Calculated properties

1. tetragonal Ru2KSb2 (I4/mmm): r2SCAN+rVV10 density 6.69 g/cc, signed distance to the hull of all other phases (positive above) 135 meV atom⁻¹, cohesive energy 4.16 eV per atom, DOS at EF 0.58 per eV per atom
2. rhombohedral hafnium silicate (R-3m), (0001) in-plane biaxial strain of +0.75%: HSE06@PBE calculated band gap Eg 6.34 eV [experimental value: unstrained HfSiO4 (amorphous): band gap 6.0 eV]
3. KIr2B2 (I4/mmm): r2SCAN+rVV10 density 8.27 g/cc, cohesive energy 6.02 eV per atom, DOS at EF 0.24 per eV per atom
4. Dion–Jacobson layered perovskite rubidium calcium tantalate: r²SCAN density 6.27 g/cc, signed distance to the hull of all other phases (positive above) 38 meV atom⁻¹, cohesive energy 6.72 eV per atom
5. monoclinic MoNaO2 (C2/m): r²SCAN density 5.62 g/cc, signed distance to the hull of all other phases (positive above) 133 meV atom⁻¹, cohesive energy 4.92 eV per atom
6. tetragonal FeTa4P (P4/mcc): r²SCAN density 14.37 g/cc, signed distance to the hull of all other phases (positive above) 99 meV atom⁻¹, cohesive energy 7.02 eV per atom, DOS at EF 0.47 per eV per atom [experimental value: density 14.45 g/cm³ (Nb4CoSi type, X-ray density, X-ray diffraction)]
7. trigonal Al2Pt2Ge (P-3m1): r²SCAN density 10.43 g/cc, DOS at EF 0.249 per eV per atom
8. trigonal La2GeI2 (P-3m1), temperature: 300: r2SCAN+D4 largest principal value of the lattice thermal conductivity tensor at room temperature from r²SCAN with van der Waals interactions 4.8 W m⁻¹ K⁻¹, smallest principal value of the lattice thermal conductivity tensor at room temperature from the Boltzmann transport equation with r²SCAN 0.57 W m⁻¹ K⁻¹, r2SCAN+rVV10 anisotropy ratio (max/min) of the lattice thermal conductivity at room temperature 8.4, average lattice thermal conductivity κL at room temperature without isotope scattering (Boltzmann transport equation, r2SCAN) 3.39 W m⁻¹ K⁻¹, mean fractional phonon linewidth ⟨Γ/ω⟩ at room temperature from vdW-corrected r²SCAN 1.2 %, Wigner coherence term as a fraction of the total lattice thermal conductivity at room temperature (r2SCAN, Boltzmann transport) 2 %
9. Tl2In2Te3 (R-3m): r2SCAN+rVV10 ΔHf -0.36 eV per atom
10. cubic AlMoNbTi (F-43m): PBE average vF 2.108 10⁵ m/s
11. Ra2SrMoO6 (C2/m): HSE06 calculated band gap Eg 3.51 eV
12. Na2Li2Cu4S5 (I-4m2): r²SCAN spectral width of the transparent region above the lowest plasmon frequency 0.43 eV, width of the hyperbolic energy window 0.00 eV, chroma √(a*² + b*²) 16, CIE L* 40, a* (CIE 1976 L*a*b*) -15, CIE b* 7